Calculated properties

Calculations on Cu2GeNiO4 (Fmm2, #42) with r2SCAN yield an average spin moment per Ni atom including induced moments of 2.03 μ_B.